First-principles data

Compound, Space group, Method, Shear modulus G [GPa], Young's modulus (Y) [GPa], Lateral contraction ratio ν, D_calc [g/cm^3], Inverse volume compressibility [GPa], Universal anisotropy
Ge2 Sb1 Zr5, I4/mcm, r²SCAN, 72.4, 182, 0.26, 7.28, 124, 0.20